Computed values

crystal & symmetry & system & functional & remark & electron effective mass m* [mₑ] \\
\hline
Zn3Cd3S2Se4 & No. 156 & - & r2SCAN & - & 0.13 \\
NiTiGe half-Heusler & - & +1.6% axial strain in the [111] direction & SCAN & - & 0.87 \\
thallium silver titanium selenide (TlAg3TiSe4) & No. 215 & - & r2SCAN+rVV10 & - & 1.30 \\
barium strontium tungsten oxide (BaSrW2O8) & No. 82 & - & r2SCAN & doubtful & 2.09 \\